Calculations on a (10-2) slab of urusovite (CuAlO(AsO$_{4}$)) (outermost layer O, subsurface O, from the bulk band edges) with HSE06 yield a VBM depth below vacuum of 8.61 eV.

With HSE06, we obtain for the (11-20) surface of 6H-ZnSe (space group P63mc) (ending in ZnSe over ZnSe, from the bulk band edges) a VBM depth below vacuum of 6.29 eV. As measured, ZnSe (F-43m) has a surface ionisation energy of 6.82 eV (vacuum-cleaved surface).

Calculations on the (111) surface of antifluorite K2O (space group Fm-3m) with r2SCAN+rVV10 yield a VBM depth below vacuum of 2.09 eV.

Calculations on a (001) slab of Sr$_{2}$CuF$_{6}$ (space group Cmce, orthorhombic) (outermost layer a half-occupied layer of F, subsurface 2 F and Sr$_{2}$Cu, from the bulk band edges) with r²SCAN yield a VBM depth below vacuum of 7.13 eV.

Calculations on a (010) slab of Sr$_{7}$Mn$_{4}$O$_{12}$ (space group P2$_{1}$/c, monoclinic) (outermost layer O, subsurface O, SrMn and O, from the bulk band edges) with r2SCAN+U yield a VBM depth below vacuum of 3.97 eV.

With HSE06, we obtain for a (111) slab of NdSeF (space group P4/nmm, tetragonal) (outermost layer Nd, subsurface Se, from the bulk band edges) (remark: 4f levels left out) a VBM depth below vacuum of 4.74 eV.

With r²SCAN, we obtain for a (10-14) slab of MgPdO$_{3}$ (space group R3c, rhombohedral) (outermost layer O, subsurface Mg, from the bulk band edges) a VBM depth below vacuum of 5.95 eV.

With HSE06, we obtain for the (001) surface of Ag2Ga2Te3Se (space group C2) (ending in Ag over Te, from the bulk band edges) a VBM depth below vacuum of 5.34 eV.